Calculated properties

yttrium cobalt iodide Y7CoI12 (R-3, rhombohedral) by r2SCAN+rVV10 → electron DOS mass m_de 5.4 mₑ, effective density of states in the conduction band at 300 K 3.2e+20 per cm³, splitting between the lowest and second-lowest conduction bands 0.23 eV, m_h 3.0 mₑ, valence band DOS mass 7.9 mₑ, valence-band effective DOS at 300 K 5.6e+20 per cm³
strontium cobalt ruthenium oxide Sr3Co2RuO9 (P1, triclinic) by r2SCAN+U → zz component of the Ru electric-field-gradient tensor in its principal axis system 0.98 ×10²¹ V/m², asymmetry parameter η of the Ru EFG tensor 0.43, absolute value of eQV_zz/h at the ruthenium nucleus 10.9 MHz, highest nuclear quadrupole resonance frequency of ruthenium 3.16 MHz
Ba3V2O8 (R-3m), O vacancy, site 6c at 0 0 0.33 by r2SCAN with HSE06 band edges (remark: further charges may be stable) → ZPL for capture of a valence-band hole (initial charge state +1) 3.31 eV, reorganisation energy λ for hole capture by a centre of charge +1 2.56 eV
tantalum dioxide fluoride (TaO2F) (Cc, monoclinic) by r²SCAN → energy above the hull (EAH) 38 meV atom⁻¹, cohesive energy (E_coh) 6.87 eV/atom, volumetric mass density 6.52 g/cc, energy of formation including the spin-orbit interaction -3.241 eV/atom
Bi(0001)/single-layer GeS junction by r2SCAN+rVV10 → unrelaxed W_sep 0.349 J m⁻², interfacial spacing 3.087 Å, WF of the contact 4.151 eV, vacuum-level shift ΔE_vac upon sheet adsorption 0.166 eV
intermetallic Cs5PtBi2 (R-3m, rhombohedral) by r2SCAN+rVV10 → unscreened plasma frequency 0.42 eV, root-mean-square Fermi velocity 0.89 ×10⁵ m/s, ρ_0 × λ 255 ×10⁻¹⁶ Ω m², minimum plasma frequency 0.28 eV, highest plasma frequency ω_p in any direction 0.48 eV, resistivity × MFP along the best axis 204 ×10⁻¹⁶ Ω m²
Co1 Sb1 Se1 (Pmn21, orthorhombic) by r2SCAN+D3 → enthalpy of formation -0.33 eV/atom
Ge1 Sb2 Se4, isolated sheet, parallel-stacked bilayer, Se on top of Se by HSE06 (remark: doubtful: the k-mesh, or the interpolation on it, may be too coarse) → work function 6.00 eV
LiZnGe (P-6m2) by r²SCAN → enthalpy of formation -0.28 eV/atom
Br3 I1 O2 Sr4 (Cm, monoclinic) by PBEsol → one-third of the trace of the high-frequency dielectric tensor 3.676, mean long-wavelength refractive index 1.917
silver aluminum selenide AgAl5Se8 (P-42m, tetragonal) by r2SCAN and r2SCAN+rVV10 (remark: signs depend on the cell's orientation) → Pockels coefficient r63 1.49 pm/V, Pockels coefficient r41 1.33 pm/V
nickel gallium germanide Ni7Ga2Ge2 (P-6m2, hexagonal) by r²SCAN → electronic DOS at the Fermi energy 0.39 per eV per atom
gallium titanium oxide GaTiO3 (C2/m, monoclinic) by r2SCAN+U → calculated energy band gap 1.61 eV
Al1 P1 Si1 Sr2 (P21/m, monoclinic) by r2SCAN with spin–orbit coupling (remark: The undoped crystal's own electrons and holes change the coefficient by 10 μV/K or more up to 10¹⁸ per cm³ at 600 K and up to 10¹⁹ at 900 K, and the second set's often at heavier doping and lower temperature too. Those values hang on the gap, and on giving electrons and holes the same relaxation time. r2SCAN usually makes a gap too narrow. HSE06 gives these bands a gap of 0.73 eV) → largest principal value of the undoped σ/τ tensor at 300 K 0.0014 ×10¹⁸ per Ω m s, largest principal value of the undoped σ/τ tensor at 600 K 0.28 ×10¹⁸ per Ω m s, largest principal value of the undoped σ/τ tensor at 900 K 2.0 ×10¹⁸ per Ω m s, undoped electrical conductivity over relaxation time along the second principal axis at 300 K 0.00041 ×10¹⁸ per Ω m s, undoped electrical conductivity over relaxation time along the second principal axis at 600 K 0.073 ×10¹⁸ per Ω m s, undoped electrical conductivity over relaxation time along the second principal axis at 900 K 0.47 ×10¹⁸ per Ω m s
Li2Cr(PO4)2 (Cc) by HSE06 → magnitude of the largest Cr magnetic moment within atomic spheres 1.71 μ_B
Bi2 Si2 Zr5 (Cmce, orthorhombic) by r²SCAN → DOS at E_F with SOC 0.65 per eV per atom
Ag3 S2 Se2 V1 (Cmm2, orthorhombic), (201) face, Se termination above Se and 3 Ag and, on the other side, 2 S termination above V by r2SCAN+rVV10 → mean E_surf 0.58 J m⁻², half the trace of the mean surface stress tensor (tensile positive) 0.5 N/m
Ca4 Mg1 N6 Si2 (Fddd, orthorhombic) by r²SCAN → compression modulus 107 GPa
Ag2SiO3 (P212121) by r²SCAN → phonon contribution to the Helmholtz free energy (T = 50 K) 67 meV atom⁻¹, phonon contribution to the Helmholtz free energy (T = 100 K) 64 meV atom⁻¹, phonon contribution to the Helmholtz free energy (T = 200 K) 49 meV atom⁻¹, phonon contribution to the Helmholtz free energy (T = 298 K) 27 meV atom⁻¹, phonon contribution to the Helmholtz free energy (T = 600 K) -78 meV atom⁻¹, phonon contribution to the Helmholtz free energy (T = 1000 K) -271 meV atom⁻¹
C5H12BrNO (P21/m, monoclinic) by r²SCAN → r2SCAN band gap before spin-orbit correction 5.60 eV
lithium calcium hafnium fluoride Li2CaHfF8 (I-4, tetragonal) by r²SCAN → shear modulus G 33 GPa, E 87 GPa
Se1 Te1 Y2 (P63/mmc, hexagonal) by r2SCAN+rVV10 → shear modulus G 41.2 GPa, E 105 GPa, negative ratio of transverse to axial strain 0.27, volumetric mass density 6.10 g/cc, modulus of hydrostatic compression 77.4 GPa, universal anisotropy index (5G_V/G_R + K_V/K_R − 6) 0.93
amorphous Fe70Si20P5Zr5 by r²SCAN (remark: a learned potential made the glass) → constant-volume specific heat (harmonic approximation, 100 K) 0.240 J g⁻¹ K⁻¹, constant-volume specific heat (harmonic approximation, 150 K) 0.336 J g⁻¹ K⁻¹, constant-volume specific heat (harmonic approximation, 200 K) 0.390 J g⁻¹ K⁻¹, constant-volume specific heat (harmonic approximation, 250 K) 0.420 J g⁻¹ K⁻¹, constant-volume specific heat (harmonic approximation, 300 K) 0.439 J g⁻¹ K⁻¹, constant-volume specific heat (harmonic approximation, 400 K) 0.460 J g⁻¹ K⁻¹
strontium calcium oxide Sr3CaO4 (Cmmm, orthorhombic), interstitial calcium (Ca_i) by r2SCAN with HSE06 band edges (remark: further charges may be stable) → E(+/2+) - E_VBM 4.72 eV, E_CBM - E(+/2+) 0.09 eV, E(0/+) - E_VBM 4.79 eV, E_CBM - E(0/+) 0.02 eV